DFT results

SevenNet-l3i5+D3(BJ) (machine-learned potential) gives CsBrClF [P63mc] a conventional cell volume of 298.9 Å³ and a number of formula units Z of 2. DFT-PBE predicts that Y2O3 [Pbcn] has a cell volume (20 atoms) of 285.9 Å³. DFT-PBE gives cubic perovskite lead titanium oxide a cell volume V of 62.77 Å³ and a number of formula units Z of 1. PET-OMAD-S (machine-learned potential) predicts that Pt4InSb [C2/m] has a cell volume of 229.2 Å³ and a number of formula units Z of 2. SevenNet-l3i5 (machine-learned potential) gives TiV3CoPd3Si4 [Pm] a unit cell volume of 166.4 Å³ and a number of atoms in the cell of 12. DFT-PBEsol gives GeF3 [Fm-3m] a unit cell volume (32 atoms) of 522.0 Å³. HSE06+D3 predicts that NaLiCO3 [P-6c2] has a volume of the conventional unit cell of 127.9 Å³ and a number of formula units Z of 2. DFT-PBEsol gives C54 titanium disilicide a cell volume (24 atoms) of 331.0 Å³. rev-vdW-DF2 predicts that Pb₃GeO₄ [Cm, No. 8] has a unit cell volume of 287.9 Å³, a number of atoms in the cell of 16 and a volume per atom of 17.99 Å³. SCAN predicts that BaPbHf₂O₆ [Pmm2, No. 25] has a cell volume (10 atoms) of 141.6 Å³ and a volume per atom of 14.16 Å³. DFT-r2SCAN gives In₃GaAs₃Sb [Pmm2, No. 25] a cell volume V of 228.0 Å³ and a number of formula units Z of 1. PET-OMAD-S (machine-learned potential) gives Mo₂SiGe [P2/m, No. 10] a unit-cell volume of 58.64 Å³, a number of formula units Z of 1 and a volume per atom of 14.66 Å³. DFT-r2SCAN gives RbK2LiGe3Si [Pnma] a unit cell volume of 962.2 Å³ and a number of formula units Z of 4. r2SCAN+rVV10 gives RbSn₂F₅ [P2₁/m, No. 11] a volume of the unit cell of 296.3 Å³ and a number of atoms in the cell of 16. DFT-PBEsol predicts that zinc metasilicate (ZnSiO₃) [R32, No. 155] has a volume of the conventional unit cell (hexagonal axes) of 266.3 Å³ and a number of formula units Z of 6. PBE0 predicts that ThSiO4 [I41/amd] has a unit cell volume of 321.6 Å³, a number of atoms in the cell of 24 and a volume per atom of 13.40 Å³. r2SCAN+rVV10 gives CsYCdSe₃ [Cmcm, No. 63] a cell volume of 745.4 Å³, a number of formula units Z of 4 and a volume per atom of 31.06 Å³. B3LYP predicts that alpha-gadolinium dicarbide has a cell volume (Z = 2) of 90.18 Å³. DFT-r2SCAN gives Ti₂NbSnN [Cmcm, No. 63] a cell volume (20 atoms) of 304.8 Å³. MACE-MPA-0 (machine-learned potential) predicts that Au2GeO2 [C2/c] has a unit cell volume (20 atoms) of 327.7 Å³ and a volume per atom of 16.38 Å³. r2SCAN+D3(BJ)-ATM predicts that ScAlN₂ [R3̄m, No. 166] has a volume of the conventional unit cell (hexagonal axes, 12 atoms) of 116.9 Å³ and a volume per atom of 9.744 Å³. r2SCAN+rVV10 predicts that B2 YIn [Pm-3m] has a cell volume of 52.26 Å³ and a number of atoms in the cell of 2. DFT-r2SCAN gives BaSrCa2Te8 [P422] a volume of the conventional unit cell of 413.6 Å³, a number of formula units Z of 1 and a volume per atom of 34.46 Å³. PET-OMat-S (machine-learned potential) predicts that CaCu5-type ThIr₅ has a volume of the conventional unit cell of 107.5 Å³ and a number of formula units Z of 1. DFT-PBEsol predicts that W3Mo2 [C2/m] has a unit cell volume of 155.4 Å³ and a number of formula units Z of 2. DFT (LDA) gives ZrGe2Si3N8 [Pm] a conventional cell volume of 165.3 Å³ and a number of formula units Z of 1. optPBE-vdW predicts that Ti₃Ir₂NiGa₃ [P6̄2m, No. 189] has a unit-cell volume of 134.6 Å³ and a number of formula units Z of 1. DFT-PBEsol predicts that LiSnAs [R3̄m, No. 166] has a unit-cell volume (hexagonal axes) of 391.1 Å³, a number of formula units Z of 6 and a volume per atom of 21.73 Å³. PBE+D3(BJ) gives BiSbTe₃ [Cm, No. 8] a unit cell volume of 1302 Å³, a number of formula units Z of 8 and a volume per atom of 32.55 Å³. DFT-PBE gives Zn₂TeS [P4̄m2, No. 115] a unit cell volume of 98.89 Å³, a number of formula units Z of 1 and a volume per atom of 24.72 Å³. DFT-PBEsol predicts that BeSO4 [I-4] has a unit cell volume (Z = 2) of 142.3 Å³ and a volume per atom of 11.86 Å³. BEEF-vdW predicts that HgPbZnCdS4 [Cm] has a volume of the conventional unit cell of 431.7 Å³ and a number of atoms in the cell of 16.